DFT results

r²SCAN run on PuRu3C (Pm-3m) finished: net spin moment = 0.0 μ_B/atom
TPSSh run on NaMoIn2F6 (P4/mmm), P4/mmm order with 33% unlike pairs finished: net spin moment = 0.3 μ_B/atom
r²SCAN run on Mo3Mn3B4 (molybdenum manganese boride) (Amm2, #38) (remark: the magnetic order is undecided) finished: net spin moment = 0.0 μ_B/atom
r²SCAN run on intermetallic Mn2Cu4Ga9 (P-3m1, #164) finished: net spin moment = 0.0 μ_B/atom
HSE06+D3 run on In3AsSe6 (Cm) finished: net spin moment = 0.0 μ_B/atom
PBEsol run on TiMnCoGa (F-43m), -2.4% biaxial strain in the (001) plane, other dimensions held finished: net spin moment = 0.2 μ_B/atom
r²SCAN+rVV10 run on NaBaMg2Cl7 (sodium barium magnesium chloride) (Imma, #74) finished: net spin moment = 0.0 μ_B/atom
r²SCAN run on intermetallic TiNi (P31m, #157) finished: net spin moment = 0.2 μ_B/atom
r²SCAN run on Li2YZrF8 (lithium yttrium zirconium fluoride) (I-4, #82) finished: net spin moment = 0.1 μ_B/atom
r²SCAN run on Na2GdIO6 (P21/c) finished: net spin moment = 0.0 μ_B/atom
r²SCAN+U+rVV10 run on Br2CoO3Sb2 (P-1, #2) finished: net spin moment = 0.0 μ_B/atom
LDA+SOC run on intermetallic Ti5Ru3 (Im-3m, #229) finished: net spin moment = 0.0 μ_B/atom